First-principles data

formula; space group; method; remark; net moment per formula unit [μB]
Pb2HfRuO6; C2/m, No. 12; DFT-LDA; another spin order may be lower; 1.98
BaRh2Bi2; P2_1/m, No. 11; r2SCAN+rVV10; -; 0.00
erbium oxysulphide; P-3m1, No. 164; r2SCAN meta-GGA; 4f moments left out; 0.00
BaPt2Cd2; I4/mmm; r2SCAN+rVV10; -; 0.00
KNa2SbO4; P2/c, No. 13; DFT (PBEsol); -; 0.00
SrFeC; P4/nmm, No. 129; r2SCAN+rVV10; -; 0.00
Pd5GaAs; P4/mmm; r2SCAN meta-GGA; -; 0.00
C11b niobium disilicide; -; r2SCAN+rVV10; -; 0.00
Sc7Si3; R-3, No. 148; r2SCAN meta-GGA; the magnetic order is undecided; 0.00
KLi3Ba2Y2ZrO9; C222_1, No. 20; r2SCAN meta-GGA; -; 0.00
MgV8(PO4)12; P1; r2SCAN+U; -; 6.00
titanium monoarsenide; Fm-3m, No. 225; r2SCAN+rVV10; -; 0.00
CoPt2NiAl4; Pmmm, No. 47; DFT (PBEsol); another spin order may be lower; 0.73
Tm2TeO6; P42/mnm; HSE06 hybrid DFT; 4f moments left out; 0.00
CuSn2O3; P-1; r2SCAN+rVV10; -; 0.00
NaZnN; I4/mmm; r2SCAN+rVV10; -; 0.00
W8CoAl; Cmmm; r2SCAN meta-GGA; -; 0.00
PtPdCo4; F-43m; HSE06 hybrid DFT; "doubtful: the run may have ended in a false, metastable or unconverged electronic or spin state; another spin order may be lower"; 8.63
NaGaSb4; Pc, No. 7; r2SCAN+rVV10; -; 0.00
WFe2Al; Fm-3m; HSE06 hybrid DFT; not the ground state; 0.97
Cr2IrNb3O12; I41md; r2SCAN+U; -; 0.00